DFT results

| Compound | Symmetry | Case | Method | Real part of the film's complex refractive index at 193 nm | Imaginary refractive index k of the film at 193 nm |
|---|---|---|---|---|---|
| La2Pd10PtGa3Th4O10 | Cmcm | gap: HSE06, wavelength: 193, period: 100, width: 30, height: 150 | r²SCAN, with independent particles | 2.18 | 1.14 |